First-principles data

r²SCAN run on CuSnF₆ (C2/c, monoclinic) finished: VB effective density of states at 300 K = 2.9e+20 per cm³, energy separation to the next valence band of the same spin = 0.00 eV, ΔE to VB top of opposite spin = 0.83 eV
PBEsol+DMFT run on FeCoAs₄ (P2/m, monoclinic) finished: largest lasting magnetic moment of any d shell in the paramagnetic regime = 0.380 μB, maximum instantaneous local moment of a d shell = 1.643 μB
r²SCAN run on (101)-oriented ZrTa₂N surface (P4/nmm, tetragonal), Zr termination above Ta finished: surface formation energy = 2.65 J/m2
r²SCAN run on Ti6MnBi2 (P-62m) finished: shear modulus = 50.8 GPa, E = 130 GPa, Poisson coefficient = 0.28, mass density = 7.52 g/cm³, bulk modulus under hydrostatic loading = 94.7 GPa, universal elastic anisotropy index = 0.53